When orthorhombic Hf2ZrTiO8 [Pmm2, no. 25] is calculated with DFT-r2SCAN, the unit-cell volume is 130.1 Å³, the number of formula units Z is 1 and the volume per atom is 10.84 Å³.

When cubic InAuPdSn [F-43m, no. 216] is calculated with DFT-r2SCAN, the unit cell volume is 321.2 Å³ and the number of atoms in the cell is 16.

When Gd2Mg2W3O14 [C2] is calculated with r2SCAN+U, the volume of the unit cell (Z = 2) is 517.4 Å³ and the volume per atom is 12.32 Å³.

We ran HISS on tetragonal ZrTaRu2 [P4/mmm, no. 123] and found that its unit cell volume (4 atoms) is 65.15 Å³.

When monoclinic Hf2Zr2TiC3N2 [C2/m, no. 12] is calculated with DFT-PBEsol, the cell volume V is 233.6 Å³, the number of atoms in the cell is 20 and the volume per atom is 11.68 Å³.

We ran r2SCANh on monoclinic RbBiW2O8 [C2/c, no. 15] and found that its volume of the conventional unit cell (48 atoms) is 666.2 Å³.

We ran r2SCAN+D3(BJ) on monoclinic HfZr3SeTe7 [Pm, no. 6] and found that its cell volume V (12 atoms) is 363.2 Å³.

When monoclinic BiPd2ZrS6 [Pm, no. 6] is calculated with r2SCAN+rVV10, the volume of the unit cell is 865.2 Å³ and the number of formula units Z is 4.